DFT results

rhombohedral moly disulfide, ultrathin sheet, 4L; LDA; cleaving energy: 0.21 J/m^2
Pt2Se3Te [#156], ultrathin sheet, 2L; LDA; cleaving energy: 0.59 J/m^2
Hf2ZrS6 [#148], ultrathin sheet, 2L; PET-OMat-S+D3(BJ) (machine-learned potential); cleaving energy: 0.43 J/m^2
BN [P-6m2], sheet, 2 layers; PET-OMat-S (machine-learned potential) (remark: doubtful: it includes the strain energy of another functional's geometry); cleaving energy: -0.07 J/m^2
Hf3TiS8 [P-3m1], sheet, 3 layers; PBE+D3(BJ) (remark: doubtful); cleaving energy: 0.50 J/m^2
HfZrSnSe6 [P312], sheet, 3 layers; PET-OMat-S+D3(BJ) (machine-learned potential); cleaving energy: 0.41 J/m^2
Sn3ZnO4 [#25], ultrathin sheet, 3L; PBE+D3(BJ); cleaving energy: 0.46 J/m^2
GeTiO3 [#148], ultrathin sheet, 1 ML; LDA; cleaving energy: 0.21 J/m^2
Zr2TiSnN4Cl4 [#42], ultrathin sheet, 2L; r2SCAN+D3(BJ); cleaving energy: 0.25 J/m^2
Cu2Bi2Al2S3Cl8 [#176], ultrathin sheet, 2L; PBE+D3(BJ); cleaving energy: 0.24 J/m^2
Janus PtSSe, ultrathin sheet, 1 ML; rev-vdW-DF2; cleaving energy: 0.48 J/m^2
NbW2S6 [Cm], sheet, 1 layer; PBE+D3(BJ); cleaving energy: 0.62 J/m^2